Calculations on trigonal Ba3MgO9Sb2 in P-3m1, No. 164 (at a temperature of 300 K) with r2SCAN meta-GGA yield a cubic anharmonicity of the forces at classical thermal amplitudes as a percentage of the harmonic term of 15, a 4ph percentage of the scattering rate of heat-carrying modes of 5 and a coherences' conductivity κC as a percentage of total lattice thermal conductivity of 7.
With r2SCAN + SOC, we obtain for positive charge carriers (holes) in tetragonal BeMgP4Si2 in I-4, No. 82 a thermoelectric power at 300 K and a carrier density of 1e+18 cm⁻³ of 597 uV/K, a thermoelectric power at 300 K and a carrier density of 1e+19 cm⁻³ of 401 uV/K, a thermoelectric power at 300 K and a carrier density of 1e+20 cm⁻³ of 218 uV/K and a thermoelectric power at 300 K and a carrier density of 1e+21 cm⁻³ of 81 uV/K.
Calculations on cubic Co4MoRu in F-43m, No. 216 with PBEsol+DMFT yield a largest long-lived d-shell local moment in the paramagnetic state of 0.481 μB, a maximum equal-time d-shell moment of 1.798 μB and a quasiparticle mass enhancement 1/Z of 1.645.
With r2SCAN meta-GGA, we obtain for the neutral V_Ag defect (site 1 of 4) in monoclinic Ag8SnSr3 in Cm, No. 8 (36 atoms per supercell, pure elements as reference) a formation enthalpy of 0.12 eV.
Calculations on aluminum contact on germanium, Al(001) on Ge(001), with interstitial fluorine at the interface (2D concentration of 1.55×10¹⁴ atoms per cm²) with HSE06 hybrid DFT (remark: another sort of site lies lower; a lone dopant may differ; an idealized interface; the same calculation in r2SCAN failed its lab check) yield an energy difference, interstitial in the Ge interior minus principal interface site of 1.92 eV, a ΔE (interface interstitial minus main interface site) of 0.00 eV, a relative energy of the impurity substituting for Al at the interface, referenced to the main interface site of -0.10 eV and an energy difference, interstitial in the Al interior minus principal interface site of 0.97 eV.
Calculations on Sb3Te in Cmcm with r2SCAN+rVV10 yield a R at λ = 450 nm of 85 %, a R at λ = 550 nm of 83 %, a R at λ = 633 nm of 83 % and a R at λ = 650 nm of 84 %.
Calculations on monoclinic C6H10EuN3O11P2 in C2/c, No. 15 with r2SCAN+rVV10 yield a computed Eg (direct) of 0.59 eV.
With r2SCAN shifted to the HSE06 gap, we obtain for tetragonal AsCdOPr in P4/nmm, No. 129 (remark: 4f levels left out) a computed offset of the absorption onset above the band gap of 0.05 eV, a direct absorption edge (α = 10 μm⁻¹) of 2.51 eV, a direct absorption coefficient at 589 nm of 3.0 per μm and a theoretical maximum power conversion efficiency of a 0.5 μm thick solar cell from direct absorption of 26.2 %.
With r2SCAN+rVV10 shifted to the HSE06 gap, we obtain for monoclinic Cs2NpSe4Tm in P2/m, No. 10 (remark: 4f levels left out) a computed offset of the absorption onset above the band gap of 0.03 eV, a direct absorption edge (α = 10 μm⁻¹) of 2.50 eV, a direct absorption coefficient at 589 nm of 6.5 per μm and a theoretical maximum power conversion efficiency of a 0.5 μm thick solar cell from direct absorption of 29.7 %.
With r2SCAN meta-GGA, we obtain for MnP-type IrSi a dω/dP of the highest-frequency phonon of 1.8 cm-1/GPa, a mode Grüneisen parameter of the highest-frequency phonon of 0.87, a γ_min for phonon modes with ω ≥ 50 cm-1 of 0.3 and a K of 215 GPa.
With HSE06 hybrid DFT, we obtain for rhombohedral GeInSbTe4 in R3m, No. 160 a computed minimum direct band gap of 1.003 eV.
Calculations on Hf4SiC2As in P-6m2 with r2SCAN meta-GGA (remark: metallic, and in good metals electrons carry most of the heat) yield an electron thermal conductivity ke at 300 K (WF law) of 22 W/(m K), a ratio of bulk modulus to shear modulus of 1.54, a longitudinal sound velocity vL of 5.40 km s⁻¹, a vt of 3.18 km s⁻¹, a mean acoustic wave velocity of 3.53 km s⁻¹, a Debye temp. of 420 K and a minimum phonon thermal conductivity of 1.0 W/(m K).
With r2SCAN meta-GGA, we obtain for the C_N defect (site 2 of 4) in monoclinic Ga7N4P3 in Cm, No. 8 (1 out of 12) a computed gap between the highest occupied and lowest unoccupied levels of 0.000 eV.
Calculations on monoclinic BBaBiSe4 in C2/m, No. 12 with r2SCAN+rVV10 yield a magnitude of the Bi quadrupole coupling constant of 439 MHz, a highest-frequency Bi NQR line of 72.1 MHz, a B-site Vzz of 2.67 ×10²¹ V/m², a B quadrupolar asymmetry parameter ηQ of 0.05, a magnitude of the B quadrupole coupling constant of 2.62 MHz and a highest-frequency B NQR line of 1.31 MHz.
With HSE06 hybrid DFT, we obtain for triclinic C10H10OS in P-1, No. 2 a computed bandgap of 4.76 eV.
With r2SCAN shifted to the HSE06 gap, we obtain for monoclinic Au2F7Rb in C2/c, No. 15 a refractive index extrapolated to infinite wavelength of 1.64, an ε_inf of 2.67, an index of refraction at 589 nm of 1.66, a static electronic birefringence of 0.195, a birefringence Δn at 589 nm of 0.215 and an Abbe number of 32.
With r2SCAN with HSE06 band edges, we obtain for the V_O defect in monoclinic Bi10Mo3O24 in C2, No. 5 (4c site (0.11, 0.76, 0.42), most favorable growth conditions for this defect) (remark: further charges may be stable) a defect formation energy at mid-gap of -0.01 eV.
With r2SCAN meta-GGA, we obtain for tetragonal Co2Ti3 in P4/mmm, No. 123 a mean Bader effective charge QB of Ti of 0.93 e and a mean Bader effective charge QB of Co of -1.36 e.
With r2SCAN+rVV10, we obtain for BaSe (100) with a Nb2Se3 (10-1) overlayer a shortest interatomic distance across the interface of 3.34 Å and a potential step due to the interface dipole of 0.92 eV.
Calculations on the Ce_Ti defect in anti-rutile NTi2 (x_Ce = 25%) with DFT-LDA yield a near-Fermi-level density of states (DOS, window half-width ≈ 0.4 eV) of 1.262 states/eV per atom.
With r2SCAN meta-GGA, we obtain for tetragonal CoNi2Pd in P4/mmm, No. 123 a fractional change in magnetic moment per fractional change in volume of 0.51 and a bulk modulus B of 208 GPa.
With r2SCAN meta-GGA, we obtain for Bi5Ga2O12 in C2/m a bulk modulus B of 130 GPa.
With r2SCAN+U, we obtain for the (110) tetragonal Mo2O6W surface in P42/mnm, No. 136 (terminated by O over 2 O) an occupied surface-state energy relative to the VBM of 0.98 eV and a scalar surface stress ½ Tr f (positive if tensile) of 0.1 N/m.
With r2SCAN+U, we obtain for monoclinic CrNa4O6Sb in C2, No. 5 an elastic constant C46 of 6.0 GPa.
Calculations on C8H4Cl2N2 in C2/c (at 1 GPa) with rVV10 yield a hole eff. mass (directional harmonic avg.) of 1.630 m_0.
Calculations on Hf hopping between interstitial positions in ordered zinc-blende GeSi (charge state +1, unpaired electrons: 3) with RPA+ on HSE06's orbitals (remark: If the spin changes on the way, to 1 unpaired electrons, the barrier in r2SCAN could be as low as 1.88 eV; If the spin changes on the way, to 1 unpaired electrons, the barrier in HSE06 could be as low as 1.95 eV; The program warned of gap_may_close) yield an E_mig for diffusion in three dimensions of 2.22 eV.
Calculations on monoclinic Co5La4Ru in C2/m, No. 12 with r2SCAN meta-GGA yield a mass per unit volume of 7.80 g/cc, an energy above the convex hull of competing phases of 53 meV per atom, a cohesive energy of 4.64 eV per atom and a total density of states (TDOS) at EF of 0.61 per eV per atom.
With DD-RSH-CAM, we obtain for the Mg_In defect in monoclinic InNbO4 in P2/c, No. 13 a trap level Et − Ev (+1/0) of 1.61 eV, a donor ionization energy (+1/0) of 4.34 eV, an acceptor ionization energy (0/−1) of 1.91 eV and a trap depth Ec − Et (0/−1) of 4.04 eV.
With WC, we obtain for Ba2LaNbO6 in I4/m (remark: doubtful: it includes the strain energy of another functional's geometry) an E_f of -3.09 eV per atom.
Calculations on triclinic BiCuO8W2 in P-1, No. 2 with r2SCAN shifted to the HSE06 gap + SOC yield a refractive index extrapolated to infinite wavelength of 2.42, an ε_inf of 5.88, an index of refraction at 589 nm of 2.75, a static electronic birefringence of 0.371, a birefringence Δn at 589 nm of 0.638 and a direct absorption edge (α = 1 μm⁻¹) of 2.04 eV.
With r2SCAN+rVV10, we obtain for rhombohedral Ge3In2Sb2 in R-3m, No. 166 an E_f of 0.09 eV per atom.
With r2SCAN meta-GGA, we obtain for La4Cu2Au5 in P2/m an elastic constant C46 of -3.8 GPa.